[r2SCAN] SrCu6Sb2 (space group P4/mmm): formation energy from the elements = -0.20 eV atom⁻¹
[r2SCAN+rVV10] PdAs2(100) [Pa-3]/LaZn5(10-10) [P6/mmm] interface: W_sep = 2.25 J m⁻², shortest film–substrate distance = 2.38 Å, ΔΦ (PdAs2 relative to LaZn5) = 2.08 eV
[r2SCAN+rVV10 shifted to the HSE06 gap] LiAgPuBr6 (space group P-31c): computed energy difference ΔE (absorption onset minus band gap) = 0.11 eV, energy at which direct absorption first reaches 10 per micrometre = 1.96 eV, direct contribution to the absorption coefficient at 589 nm = 13 per μm, ideal solar cell efficiency η (thickness L = 0.5 μm, direct absorption) = 27.7 %
[r2SCAN+rVV10 shifted to the HSE06 gap] CaH2At2 (space group C2/m): energy at which direct absorption first reaches 1 per micrometre = 4.59 eV, computed energy difference ΔE (absorption onset minus band gap) = 0.22 eV, energy at which direct absorption first reaches 10 per micrometre = 4.84 eV, direct contribution to the absorption coefficient at 589 nm = 0.00 per μm, ideal solar cell efficiency η (thickness L = 0.5 μm, direct absorption) = 0.0 %
[r2SCAN] FeAu3 (space group P4/mmm): Fe-site μ_spin magnitude (incl. SOC) = 3.28 μB
[PBEsol] Ba4N2ClI (space group R-3m): elastic stiffness constant C13 = 29.35 GPa, elastic stiffness constant C33 = 79.95 GPa, elastic stiffness constant C44 = 22.05 GPa, VRH Poisson's ratio = 0.307, polycrystalline longitudinal elastic wave velocity v_l = 3.570 km s⁻¹, shear sound speed (polycrystalline) = 1.885 km s⁻¹
[r2SCAN] La5YN5 (space group C2/m): formation energy from the elements = -1.42 eV atom⁻¹
[r2SCAN+rVV10] Ba2CaSn2Sb4 (space group C2/m): ratio of absorption cross-section to particle volume for a small sphere suspended in water at wavelengths of 400 to 700 nm = 12 μm²/μm³, ratio of absorption cross-section to particle volume for a small sphere suspended in water at wavelengths of 700 to 1350 nm = 7.4 μm²/μm³